| formula | symmetry | case | functional | remark | highest zone-center phonon frequency [cm⁻¹] |
|---|---|---|---|---|---|
| Zr3Pd | Pm-3n | - | SevenNet-0 (machine-learned potential) | without LO-TO splitting | 161 |
| LaCoSn | P4/nmm | - | DFT-r2SCAN | doubtful; without LO-TO splitting | 182 |
| Sr3Ta2MoO9 | P-3m1, no. 164 | - | r²SCAN+U | has imaginary modes; without LO-TO splitting | 800 |
| MgIrLi2 | P4/mmm, no. 123 | - | DFT-PBEsol | without LO-TO splitting | 452 |
| NbIn3 | I4/mmm | - | DFT-HSE06 | without LO-TO splitting | 181 |
| TaVGe | Fmmm, no. 69 | - | DFT-HSE06 | without LO-TO splitting | 313 |
| Ge2BiNbO6 | R3, no. 146 | - | r²SCAN+rVV10 | without LO-TO splitting | 707 |
| Cs3SO4F | I4/mcm, no. 140 | - | DFT-PBEsol | without LO-TO splitting | 1049 |
| InSb2Te | P-1, no. 2 | -1.5% biaxial strain in the (010) plane | DFT-PBEsol | without LO-TO splitting | 153 |
| ordered CaMgAu2Al0.5Ga0.5 | C222, no. 21 | -1.5% biaxial strain in the (010) plane | DFT-r2SCAN | without LO-TO splitting | 331 |
| Rb2KMoF6 | Fm-3m | - | r²SCAN+U | has imaginary modes; without LO-TO splitting | 545 |
| K2ThGeSeS3 | Pm, no. 6 | - | DFT-r2SCAN | without LO-TO splitting | 286 |
| Hf2Pd2AlSb | I-42d | - | DFT-r2SCAN | without LO-TO splitting | 297 |
| CsCaClBr2 | Cmcm | - | DFT-PBEsol | without LO-TO splitting | 224 |
| Cd6S3SeTe2 | P3m1, no. 156 | - | PET-OMAD-S (machine-learned potential) | without LO-TO splitting | 287 |
| Cd2GeS4 | I-42m, no. 121 | - | DFT-PBEsol | without LO-TO splitting | 376 |